Computed values

Ag2CuVTe4 (P-42m)
functional: r2SCAN meta-GGA
remark: signs depend on the cell's orientation
second-harmonic generation coefficient d14: 8.71 pm/V

BiMg2SbO6 (R3)
functional: r2SCAN meta-GGA
remark: signs depend on the cell's orientation
second-harmonic generation coefficient d33: 3.94 pm/V
second-harmonic generation coefficient d22: -2.37 pm/V
second-harmonic generation coefficient d31: -0.87 pm/V
second-harmonic generation coefficient d11: 0.37 pm/V

TiP2Se6 (R3)
functional: r2SCAN meta-GGA
remark: signs depend on the cell's orientation
second-harmonic generation coefficient d33: 14.3 pm/V
second-harmonic generation coefficient d22: 11.8 pm/V
second-harmonic generation coefficient d31: -1.23 pm/V
second-harmonic generation coefficient d11: 1.15 pm/V

silver thioarsenate (Pmn21)
functional: r2SCAN meta-GGA
remark: signs depend on the cell's orientation
second-harmonic generation coefficient d33: -60.6 pm/V
second-harmonic generation coefficient d32: 33.4 pm/V
second-harmonic generation coefficient d31: 9.30 pm/V